Computed values

- NiMg₁₄SrO₁₆ in P4/mmm, tetragonal: r2SCAN+U distance to the convex hull 99 meV atom⁻¹, ρ_calc 3.89 g cm⁻³
- AlSrGeH in P3m1, trigonal: r²SCAN distance to the convex hull 0.0 meV atom⁻¹, E_coh 3.51 eV/atom, ρ_calc 4.02 g cm⁻³
- FrCdCl3 in Pm-3m: r2SCAN+rVV10 distance to the convex hull 0.0 meV atom⁻¹, ρ_calc 5.09 g cm⁻³, formation energy E_f calculated with spin–orbit coupling (SOC) -1.837 eV/atom
- C₁₁H₁₅N₅O₃S in P2₁, monoclinic: r2SCAN+rVV10 distance to the convex hull 221 meV atom⁻¹, E_coh 4.66 eV/atom, ρ_calc 1.61 g cm⁻³
- C₆H₄Cl₃CsN₂O₃ in P2₁/m, monoclinic: r2SCAN+rVV10 distance to the convex hull 229 meV atom⁻¹, E_coh 4.73 eV/atom, ρ_calc 2.47 g cm⁻³
- VTl₂Br₄Cl₂ in C2/m, monoclinic: r2SCAN+U+rVV10 distance to the convex hull 39 meV atom⁻¹, ρ_calc 5.67 g cm⁻³, formation energy E_f calculated with spin–orbit coupling (SOC) -0.978 eV/atom
- AmI2 in P21/c: r2SCAN+rVV10 distance to the convex hull 0.0 meV atom⁻¹, E_coh 3.46 eV/atom, ρ_calc 7.06 g cm⁻³, formation energy E_f calculated with spin–orbit coupling (SOC) -1.527 eV/atom; vs measured: density 6.6 g/cm³ (EuI2 type)
- ordered In₀.₅Ga₀.₅Cl₂ in Pnma, orthorhombic: r2SCAN+rVV10 distance to the convex hull 0.0 meV atom⁻¹, E_coh 3.13 eV/atom, ρ_calc 3.18 g cm⁻³